Simulation summary

We ran optB88-vdW on InSn4Sb7 (P-3m1) and found that its volume of the conventional unit cell (12 atoms) is 368.5 Å³.

When TiPt2CoSi4 (Pm) is calculated with GGA-PBE, the unit cell volume is 117.3 Å³ and the number of atoms in the cell is 8.

When Fe3Pt4Ni5 (Amm2) is calculated with EAM (force field), the conventional cell volume (24 atoms) is 287.2 Å³ and the volume per atom is 11.97 Å³.

When HfZr3S8 (P-4m2) is calculated with DFT-LDA, the cell volume V is 234.2 Å³, the number of atoms in the cell is 12 and the volume per atom is 19.52 Å³.

We ran revPBE+D3(BJ) on Ga2NSb (P3m1) and found that its cell volume V (4 atoms) is 75.86 Å³.

We ran r2SCAN+rVV10 on Be5Te4S (C2) and found that its volume of the conventional unit cell is 823.2 Å³, its number of formula units Z is 4 and its volume per atom is 20.58 Å³.

We ran HSE on Pb2Sn2SeSTe2 (Pm) and found that its volume of the conventional unit cell (8 atoms) is 243.2 Å³.

We ran r2SCAN+rVV10 on CdGa2SnAs4 (I-42m) and found that its unit-cell volume (Z = 2) is 401.9 Å³.